Simulation summary

PBE predicts that Nb8C5 (R-3m) has a unit cell volume (hexagonal axes) of 522.0 Å³ and a number of formula units Z of 3. r²SCAN predicts that copper diselenide (CuSe2) (P6_3/mmc) has a cell volume V of 124.4 Å³, a number of formula units Z of 2 and a volume per atom of 20.73 Å³. r²SCAN gives Ti13O22 (Cmce) a cell volume V of 1616 Å³ and a number of formula units Z of 4. PBE gives NiZr(BO3)2 (R-3) a cell volume (hexagonal axes) of 299.1 Å³ and a number of formula units Z of 3.